RuY3Si3 (C2/m, No. 12) by DFT-r2SCAN => shear modulus 69.3 GPa, Young's modulus 170 GPa, Poisson ratio 0.22, density 5.28 g/cm³, hydrostatic bulk modulus 102 GPa, universal anisotropy index 0.14
Cs2NaTlBi2 (Ibam) by r²SCAN+rVV10 => electron mass (along c) 0.47 m_e, electron mass (along a) 0.48 m_e, electron mass (along b) 4.8 m_e
La4As3Te (Pmmm, No. 47) by r²SCAN+rVV10 => band centre from the Fermi level (filled shells, As 4p) -2.33 eV, electrons per atom (filled shells, Te 5s) 1.5, band centre from the Fermi level (filled shells, Te 5s) -11.97 eV, electrons per atom (filled shells, Te 5p) 4.4, band centre from the Fermi level (filled shells, Te 5p) -3.75 eV
PdCo2Pt (P3m1, No. 156) by DFT-HSE06 => calculated band gap 0.00 eV
BiSn2Mg2 (P21/m, No. 11) by r²SCAN+rVV10 => electrons per atom (filled shells, Bi 6p) 3.6, band centre from the Fermi level (filled shells, Bi 6p) -2.83 eV
TlI2Br6 (C2/c, No. 15) by r²SCAN+rVV10 => electrons per atom (filled shells, Tl 6s) 1.2, band centre from the Fermi level (filled shells, Tl 6s) -6.23 eV, electrons per atom (filled shells, Tl 6p) 1.4, electrons per atom (filled shells, I 5p) 4.6, band centre from the Fermi level (filled shells, I 5p) -2.31 eV, electrons per atom (filled shells, Br 4p) 5.2
C10H10ClNO (P21, No. 4) by r²SCAN+rVV10 shifted to the HSE06 gap => refractive index at 589 nm (at 44° from a) 1.70, refractive index at 589 nm (along b) 1.93, refractive index at 589 nm (at 35° from c) 2.16
Co2HTeO6 (P1, No. 1) by r²SCAN+U => net moment 0.00 μB per atom
SnFe5 (Cmmm, No. 65) by DFT-r2SCAN => interband ε2 (3 eV) 11, interband ε2 (5 eV) 6.2
Cr2ZnBaO8 (R-3, No. 148), T = 300 K by DFT-r2SCAN => lattice thermal conductivity (a) 2.1 W/(m K), lattice thermal conductivity (b) 2.1 W/(m K), lattice thermal conductivity (c) 1.5 W/(m K)
Ga2AgPd2 (P4/mbm, No. 127) by DFT-r2SCAN => mean Bader charge (Pd) -0.53 e, mean Bader charge (Ag) 0.04 e, mean Bader charge (Ga) 0.51 e
PdO2 (palladium dioxide) (C2/m, No. 12) by r²SCAN+rVV10 => bulk modulus 105 GPa
ordered Ga0.75Al0.25P (I-42m, No. 121) by DFT-r2SCAN => bulk modulus 88 GPa
ZnCaAs (C2/m, No. 12) by DFT-r2SCAN => hole mass (harmonic mean over directions) 0.752 m_e, shear modulus (Hill average) 28.89 GPa, Young's modulus (Hill average) 73.97 GPa, Poisson's ratio (Hill average) 0.280, longitudinal speed of sound in a polycrystal 4.634 km/s
PdRh4Y5 (P4/mmm, No. 123) by DFT-r2SCAN => nearest neighbours (Y–Rh) 2.95 Å, nearest neighbours (Y–Pd) 3.02 Å
HfZr2S2Se4 (P3m1, No. 156), biaxial ε_∥ = -0.75%, (0001) plane by PBEsol0 => calculated smallest direct gap 2.318 eV, median energy of the optical transitions 5.396 eV
Hf5Te4(100) (I4/m, No. 87), Te-terminated, with Hf beneath by DFT-r2SCAN => surface energy 0.80 J/m²
BaCa3Rh (Pm-3m) by DFT-r2SCAN => field gradient Vzz (Ca) -4.35 ×10²¹ V/m², field gradient's asymmetry (Ca) 0.00, quadrupole coupling size (Ca) 4.29 MHz, highest NQR line (Ca) 0.919 MHz
C3H6CdO6 (C2/c, No. 15) by r²SCAN+rVV10 => electron mass within layers 2.0 m_e, electron density of states mass 2.2 m_e, effective density of conduction states at 300 K 8.3e+19 per cm³, distance to the next conduction band 0.00 eV, hole mass 3.3 m_e, hole mass within layers 2.2 m_e
Al6Fe3Ti2Hf (Imm2, No. 44) by DFT-r2SCAN => highest zone-centre vibration of the computed cell 428.2 cm⁻¹
GaNi2Sc2 (C2/c, No. 15) by DFT-r2SCAN => elastic constant (C46) 4.0 GPa
Pb2SrSb2 (R-3m, No. 166) by DFT-HSE06 => calculated band gap 0.12 eV
Rh4Sr3Sb4 (Immm, No. 71) by DFT-r2SCAN => nearest neighbours (Rh–Sb) 2.55 Å, nearest neighbours (Sr–Sb) 3.34 Å
HgCu2GeSe3S (Cm, No. 8), mobile electrons by r²SCAN with spin–orbit coupling (remark: The undoped crystal's own electrons and holes change the coefficient by 10 μV/K or more up to 10¹⁸ per cm³ at 300 K, up to 10¹⁹ at 600 K and up to 10¹⁹ at 900 K, and the second set's often at heavier doping and lower temperature too. Those values hang on the gap, and on giving electrons and holes the same relaxation time. r2SCAN usually makes a gap too narrow. HSE06 gives these bands a gap of 0.58 eV) => highest power factor over relaxation time (with a coefficient of at least 100 microvolt per K, 600 K) 9.6 ×10¹⁰ W/(m K² s)